compound	space group	theory	remark	magnetic moment [μB/formula unit]
tetragonal dirubidium manganese tetrafluoride	I4/mmm, #139	r²SCANh	-	0.00
triclinic BiCuW2O8	P-1, #2	hybrid DFT (HSE06)	-	0.00
triclinic GaAsP2O8	P1, #1	DFT (r2SCAN)	-	0.00
tetragonal UAl2Si	P4/mmm, #123	DFT (r2SCAN)	-	0.00
cubic Pb2RuBiO6	Fm-3m, #225	AM05	another spin order may be lower	2.79
monoclinic Fe4Ni8As5	C2/m, #12	DFT-PBE	-	0.00
orthorhombic Cs2Sr2HfTi2O8F2	Fmm2, #42	r²SCAN+rVV10	-	0.00
tetragonal Rb3MnF5	P4/mbm, #127	PBE+U	another spin order may be lower	5.00
ZnSc2Mo3N6	P3m1	r²SCAN+rVV10	the magnetic order is undecided	0.00
cubic Ti4Ni2O	Fd-3m, #227	rVV10	-	0.86
monoclinic Li8B2O7	P2, #3	DFT (r2SCAN)	-	0.00
monoclinic TlGeClF2	P21/m, #11	DFT-PBE	-	0.00
tetragonal FeCo8	I4/mmm, #139	r²SCAN-L	-	15.84
tetragonal NaBiRu2O6	P4mm, #99	DFT-PBE	doubtful	0.48
tetragonal LaPtCuPb2	P4/nmm, #129	DFT (r2SCAN)	-	0.00
cubic Cs4Ag3F12	Im-3, #204	DFT-PBE	-	1.00
orthorhombic GeSiH6Br2	Pmc21, #26	r²SCAN+D4	-	0.00
trigonal VFe3Si2	P-3m1, #164	DFT (r2SCAN)	-	0.00
Cu2HfTe3	C2/m	DFT-PBE	-	0.00
tetragonal Sc5CoPt2In2	P4/mbm, #127	DFT (r2SCAN)	-	0.00
orthorhombic Fe3Co5Pt8	Amm2, #38	DFT-PBEsol	another spin order may be lower	20.76
MnPTe3	C2/m	rev-vdW-DF2	-	0.00
tetragonal Ni12Ge2AlSi	I4/mmm, #139	DFT-PBE	another spin order may be lower	0.53
hexagonal Zr5Au3	P63/mcm, #193	DFT (r2SCAN)	-	1.66
orthorhombic Pd5Zn2Al	Pbam, #55	DFT (r2SCAN)	-	0.00
CrHSeS	Imma	DFT-PBE	-	0.00
triclinic La9InTe14	P1, #1	r²SCAN+rVV10	-	0.00
Ta5VPd2	P-4m2	DFT-PBEsol	-	0.23
tetragonal Rb2K3Re5O20	I-4, #82	DFT (r2SCAN)	-	0.00
PrNi9Si2	I41/amd	DFT (r2SCAN)	4f moments left out	0.00
orthorhombic BaSnS3	Pnma, #62	hybrid DFT (HSE06)	-	0.00
tetragonal K4NiO4	I-4, #82	hybrid DFT (HSE06)	-	2.00